Simulation summary

Calculations on SrMo2O6 (P4/mmm, no. 123) with DFT-r2SCAN yield a magnetic moment per atom of 0.00 μB per atom.
Calculations on Sn3Ge19Si4 (R3, no. 146) with r2SCAN+rVV10 yield a magnetic moment per atom of 0.00 μB per atom.